Sc2PdPt in P4/mmm was studied in r2SCAN, where its electronic density of states N(EF) with SO coupling equals 0.56 per eV per atom.

VRuIr6 in P4/mmm was studied in r2SCAN, where its electronic density of states N(EF) with SO coupling equals 0.80 per eV per atom and its cohesive energy Ec including the spin-orbit interaction equals 6.39 eV/atom.

La5PtCu2 in I4/mcm was studied in r2SCAN, where its electronic density of states N(EF) with SO coupling equals 0.82 per eV per atom and its cohesive energy Ec including the spin-orbit interaction equals 4.40 eV/atom.

Within r2SCAN, Ag6Au5In in Immm is found to have an electronic density of states N(EF) with SO coupling of 0.27 per eV per atom.

Within r2SCAN, Hf3MoAl8 in R3m is found to have an electronic density of states N(EF) with SO coupling of 0.39 per eV per atom.

YbPd2SiP in I4mm was studied in r2SCAN, where its electronic density of states N(EF) with SO coupling equals 1.12 per eV per atom.

Within r2SCAN, YMgPtAu in F-43m is found to have an electronic density of states N(EF) with SO coupling of 0.41 per eV per atom.

Within r2SCAN, Nd2Tl in P6_3/mmc (remark: 4f levels left out) is found to have an electronic density of states N(EF) with SO coupling of 0.83 per eV per atom.